crystal	space group	theory	result
AgNO3	R-3c	r²SCAN	volume of the unit cell (hexagonal axes, 30 atoms) 392.5 Å³; volume per atom 13.08 Å³
Y2GaGe2	C2/m, monoclinic	HSE06	volume of the unit cell (Z = 2) 214.7 Å³
RuO2	P42/mnm	GFN1-xTB (tight binding)	volume of the unit cell 63.31 Å³; number of atoms in the cell 6; volume per atom 10.55 Å³
Ni4NbV3	I4/mmm, tetragonal	PBEsol	volume of the unit cell 192.8 Å³; number of formula units Z 2; volume per atom 12.05 Å³
Tl2Ga2SiSe6	I4/mcm, tetragonal	r2SCAN+rVV10	volume of the unit cell (Z = 4) 1195 Å³; volume per atom 27.17 Å³
NbW5	C2/m, monoclinic	HSE06	volume of the unit cell 193.1 Å³; number of formula units Z 2
PbPdF4	I4/mcm, tetragonal	optB86b-vdW	volume of the unit cell (24 atoms) 379.0 Å³
SnHf2SiO8	Pm	PBEsol	volume of the unit cell 134.0 Å³; number of atoms in the cell 12